Task: estimate the r2SCAN+rVV10 result for an orthorhombic FeAl3Si2(001)/L-Mg2NF(001) junction.
Answer: shortest distance across the interface 1.93 Å and interfacial dipole shift 2.95 eV

Q: What does r2SCAN meta-GGA give for CoCuSn4 (space group P4/mmm, No. 123)?
A: The average Co Bader charge is -0.39 e, the average Cu Bader charge is -0.36 e and the average Sn Bader charge is 0.19 e.

Task: estimate the r2SCAN+rVV10 result for In2WO7 (space group P-1, No. 2).
Answer: density ρ 7.00 g/cm^3, decomposition energy (negative if stable) 32 meV/atom and crystal binding energy relative to isolated atoms 5.24 eV/atom

Task: estimate the r2SCAN with HSE06 band edges result for terbium at the cadmium position in Cu2CdSiTeSe3 (space group Cm, No. 8) (remark: 4f levels left out).
Answer: (+/0) CTL above the VBM 1.36 eV and (+/0) CTL below the CBM 0.01 eV

Q: What does r2SCAN meta-GGA give for the (211) Nb6BeSn surface (space group Pm-3, No. 200)?
A: The specific surface energy is 1.85 J/m².

Q: What does HSE06 hybrid DFT give for Ti4MoGeSi2 (space group Cmmm, No. 65) (remark: doubtful: it includes the strain energy of another functional's geometry)?
A: The heat of formation is -0.53 eV/atom.

Q: What does r2SCAN meta-GGA give for tribarium tungstate (space group Fm-3m, No. 225)?
A: The ΔE_hull is 106 meV/atom, the crystal binding energy relative to isolated atoms is 5.95 eV/atom, the density ρ is 6.62 g/cm^3 and the formation energy with SOC is -2.829 eV/atom.

Q: What does r2SCAN meta-GGA give for BiPdSbO6 (space group P312, No. 149)?
A: The splitting of the top two valence bands is 0.34 eV.

Q: What does r2SCAN meta-GGA give for Zr2WCo3 (space group R-3m, No. 166)?
A: The electric field gradient V_zz at Zr is 2.53 ×10²¹ V/m², the Zr quadrupolar asymmetry parameter η_Q is 0.00, the absolute value of the nuclear quadrupole coupling constant of zirconium is 10.8 MHz, the highest nuclear quadrupole resonance frequency of zirconium is 3.23 MHz, the electric field gradient V_zz at W is -1.87 ×10²¹ V/m² and the W quadrupolar asymmetry parameter η_Q is 0.00.

Task: estimate the r2SCAN+rVV10 result for Cu(001) in contact with bismite-structured Bi2O3(010).
Answer: interface spacing 1.83 Å

Q: What does DFT (PBEsol) give for Co2NiSn (space group P4/mmm, No. 123)?
A: The elastic stiffness c12 is 163.3 GPa, the elastic stiffness c13 is 156.1 GPa, the elastic stiffness c33 is 258.6 GPa, the elastic stiffness c44 is 119.9 GPa, the largest on-site spin moment is 1.021 μ_B and the Poisson's ratio (Voigt–Reuss–Hill average) is 0.312.

Task: estimate the r2SCAN+rVV10 result for Rb2KZnCl5 (space group I4/mcm).
Answer: splitting of the top two valence bands 0.00 eV

Q: What does r2SCAN+rVV10 give for Zr2TaSe6 (space group C2/m, No. 12)?
A: The reflectance dip wavelength is 400 nm and the dip reflectivity R_dip is 19 %.

Task: estimate the r2SCAN+rVV10 result for Tl3Np3ZrS8 (space group R-3m).
Answer: m_h* (ab plane) 0.58 mₑ and m*_h,∥c 5.5 mₑ

Q: What does r2SCAN meta-GGA give for V2Cr2Al (space group R-3m, No. 166)?
A: The L* (CIELAB colour) is 80, the colour parameter a* is -2, the CIE b* is 1 and the C* (CIELAB color) is 2.

Q: What does r2SCAN meta-GGA give for the 99Ru Mössbauer spectrum of La6RuSn2 (space group P-62m)?
A: The δ_IS (Ru, rel. to Ru metal) is 0.09 mm/s.

Q: What does r2SCAN meta-GGA give for Li3Tb2HoSe6 (space group C2/m, No. 12) (remark: 4f levels left out)?
A: The ΔE_hull is 0.0 meV/atom and the density ρ is 5.84 g/cm^3.

Q: What does r2SCAN+rVV10 give for EuYb2SbBr3 (space group P4/mmm, No. 123)?
A: The average Bader volume of Eu is 20.8 Å^3, the average Bader volume of Yb is 18.4 Å^3, the average Bader volume of Sb is 45.9 Å^3 and the average Bader volume of Br is 39.7 Å^3.

Task: estimate the r2SCAN meta-GGA result for V2InC (space group R-3m, No. 166).
Answer: V 3d projected DOS at the Fermi level (states/eV per V atom) 0.94, In 5s projected DOS at the Fermi level (states/eV per In atom) 0.045, In 5p projected DOS at the Fermi level (states/eV per In atom) 0.14 and C 2p projected DOS at the Fermi level (states/eV per C atom) 0.054

Task: estimate the HSE06 hybrid DFT result for Ra2LaMoO6 (space group C2/m, No. 12).
Answer: calculated bandgap 1.13 eV

Q: What does r2SCAN meta-GGA give for Ra3Nb2VO9 (space group P-3m1, No. 164)?
A: The θ_CW is -283 K.

Q: What does r2SCAN meta-GGA give for Cs3Ag2ZnF9 (space group P4/mmm)?
A: The shortest Zn–F bond length is 1.97 Å, the shortest Ag–F bond length is 2.16 Å and the shortest Cs–F bond length is 3.03 Å.

Q: What does r2SCAN meta-GGA give for Y2Pd5Au5 (space group C2/m, No. 12)?
A: The average Bader volume of Y is 13.1 Å^3, the average Bader volume of Pd is 17.2 Å^3 and the average Bader volume of Au is 19.8 Å^3.

Task: estimate the r2SCAN+rVV10 with HSE06 band edges result for an interstitial hydrogen atom in PdGeSeS2 (space group C2/m, No. 12) (under the most favorable growth conditions for the defect) (remark: further charges may be stable).
Answer: E_f(q = +1, E_F = E_VBM) 0.12 eV and E_f(q = -1, E_F = E_VBM) 3.49 eV